We ran DFT-r2SCAN on C15 Zn2Mg [Fd-3m, #227] and found that its cell volume V (Z = 8) is 385.2 Å³.
We ran DFT-PBEsol on tetragonal TiSn2O4 [P42/mbc, #135] and found that its cell volume V (Z = 4) is 425.1 Å³ and its volume per atom is 15.18 Å³.
We ran SevenNet-0 (machine-learned potential) on monoclinic Ni2PdCo2 [C2/m, #12] and found that its cell volume V is 118.7 Å³, its number of formula units Z is 2 and its volume per atom is 11.87 Å³.
We ran DFT-r2SCAN on monoclinic Cu2Tl2SeS3 [C2, #5] and found that its cell volume V is 369.4 Å³ and its number of formula units Z is 2.
We ran DFT-PBEsol on dreyerite (bismuth vanadium tetraoxide) and found that its cell volume V (24 atoms) is 342.0 Å³.
When trigonal Bi2Cs3I6Cl3 [P-3m1, #164] is calculated with revPBE (remark: it relaxed far from the starting structure), the cell volume V (Z = 1) is 742.8 Å³.
We ran DFT-r2SCAN on InGaSe3 [Cc] and found that its cell volume V (20 atoms) is 550.8 Å³.
When rhombohedral AlAuTe2 [R3m, #160] is calculated with DFT-PBEsol, the cell volume V (hexagonal axes) is 361.9 Å³ and the number of atoms in the cell is 12.
We ran PET-OMat-S (machine-learned potential) on Sr2LaInTe4 [P2/m] and found that its cell volume V (8 atoms) is 299.6 Å³.
We ran DFT-PBEsol on rhombohedral Mo3N2 [R-3m, #166] and found that its cell volume V (hexagonal axes, Z = 3) is 165.1 Å³.
We ran DFT-r2SCAN on ScTi8O6 [P-3m1] and found that its cell volume V (Z = 1) is 171.0 Å³.
When AuGaHfO3 [P-1] is calculated with DFT-r2SCAN, the cell volume V (Z = 4) is 317.3 Å³.